Calculated properties

Calculations on Ca2Ir3AuGe4 (P-4m2) with r2SCAN yield a plasma frequency of 3.88 eV, a rms Fermi velocity of 4.40 ×10⁵ m/s, a resistivity times mean free path of 15.1 ×10⁻¹⁶ Ω m², a lowest plasma frequency of 2.44 eV, a highest plasma frequency of 4.43 eV and a resistivity times mean free path along best axis of 11.8 ×10⁻¹⁶ Ω m².
Calculations on orthorhombic Zr2NiIr (#31) with r2SCAN yield a plasma frequency of 3.28 eV, a rms Fermi velocity of 2.91 ×10⁵ m/s, a resistivity times mean free path of 14.2 ×10⁻¹⁶ Ω m², a lowest plasma frequency of 3.06 eV, a highest plasma frequency of 3.49 eV and a resistivity times mean free path along best axis of 13.0 ×10⁻¹⁶ Ω m².
With r2SCAN, we obtain for orthorhombic La7Co2Zn2 (#65) a plasma frequency of 2.92 eV, a rms Fermi velocity of 2.87 ×10⁵ m/s, a resistivity times mean free path of 18.0 ×10⁻¹⁶ Ω m², a lowest plasma frequency of 2.65 eV, a highest plasma frequency of 3.10 eV and a resistivity times mean free path along best axis of 15.4 ×10⁻¹⁶ Ω m².
Calculations on Nb6AlTe (Pm-3) with r2SCAN yield a plasma frequency of 2.83 eV, a rms Fermi velocity of 1.96 ×10⁵ m/s and a resistivity times mean free path of 14.0 ×10⁻¹⁶ Ω m².
With r2SCAN, we obtain for tetragonal dichromium nitride (#141) a plasma frequency of 2.92 eV, a rms Fermi velocity of 2.50 ×10⁵ m/s, a resistivity times mean free path of 15.4 ×10⁻¹⁶ Ω m², a lowest plasma frequency of 2.16 eV, a highest plasma frequency of 3.23 eV and a resistivity times mean free path along best axis of 12.8 ×10⁻¹⁶ Ω m².
With r2SCAN, we obtain for Sr2Au3GaSn4 (P-4m2) a plasma frequency of 4.34 eV, a rms Fermi velocity of 7.06 ×10⁵ m/s, a resistivity times mean free path of 20.0 ×10⁻¹⁶ Ω m², a lowest plasma frequency of 2.88 eV, a highest plasma frequency of 4.91 eV and a resistivity times mean free path along best axis of 16.2 ×10⁻¹⁶ Ω m².
Calculations on tetragonal HfPt2Au (#123) with r2SCAN yield a plasma frequency of 5.01 eV, a rms Fermi velocity of 7.89 ×10⁵ m/s, a resistivity times mean free path of 15.9 ×10⁻¹⁶ Ω m², a lowest plasma frequency of 3.76 eV, a highest plasma frequency of 5.53 eV and a resistivity times mean free path along best axis of 12.9 ×10⁻¹⁶ Ω m².
With r2SCAN, we obtain for tetragonal TaV2Ga (#123) a plasma frequency of 2.59 eV, a rms Fermi velocity of 3.67 ×10⁵ m/s, a resistivity times mean free path of 29.0 ×10⁻¹⁶ Ω m², a lowest plasma frequency of 2.25 eV, a highest plasma frequency of 3.16 eV and a resistivity times mean free path along best axis of 20.3 ×10⁻¹⁶ Ω m².
Calculations on Cr2Pd9Zn (P4/mmm) with r2SCAN yield a plasma frequency of 3.49 eV, a rms Fermi velocity of 2.43 ×10⁵ m/s, a resistivity times mean free path of 11.6 ×10⁻¹⁶ Ω m², a lowest plasma frequency of 2.85 eV, a highest plasma frequency of 3.76 eV and a resistivity times mean free path along best axis of 10.3 ×10⁻¹⁶ Ω m².
Calculations on Zr2Ti3Co4 (P21/c) with r2SCAN yield a plasma frequency of 2.03 eV, a rms Fermi velocity of 1.70 ×10⁵ m/s, a resistivity times mean free path of 22.3 ×10⁻¹⁶ Ω m², a lowest plasma frequency of 1.71 eV, a highest plasma frequency of 2.20 eV and a resistivity times mean free path along best axis of 19.0 ×10⁻¹⁶ Ω m².
With r2SCAN, we obtain for Ca5Ag4Ga (P4/mmm) a plasma frequency of 5.25 eV, a rms Fermi velocity of 6.64 ×10⁵ m/s, a resistivity times mean free path of 13.3 ×10⁻¹⁶ Ω m², a lowest plasma frequency of 4.41 eV, a highest plasma frequency of 5.62 eV and a resistivity times mean free path along best axis of 11.2 ×10⁻¹⁶ Ω m².
With r2SCAN, we obtain for orthorhombic ScMgZr6 (#38) a plasma frequency of 2.16 eV, a rms Fermi velocity of 2.15 ×10⁵ m/s, a resistivity times mean free path of 24.8 ×10⁻¹⁶ Ω m², a lowest plasma frequency of 1.87 eV, a highest plasma frequency of 2.46 eV and a resistivity times mean free path along best axis of 19.6 ×10⁻¹⁶ Ω m².